colquiriite-type LiSrAlF6 | rVV10 | unit cell volume: 232.9 Å³ | number of atoms in the cell: 18 | volume per atom: 12.94 Å³
Th3AlN in Cmcm, No. 63 | r2SCAN | unit cell volume (Z = 4): 485.4 Å³
GaSeF in P21/m | LDA | unit cell volume: 117.4 Å³ | number of atoms in the cell: 6 | volume per atom: 19.56 Å³
GeC in P63/mmc, No. 194 | r²SCAN+D3(BJ) | volume of the unit cell: 64.71 Å³ | number of atoms in the cell: 4